BaSr2Sn2O7 (P42/mnm), (001) surface by r2SCAN meta-GGA -> surface ionization potential (IP) 4.62 eV
delta-Mn2GeO4, (111) surface plane by r2SCAN+U -> surface ionization potential (IP) 4.76 eV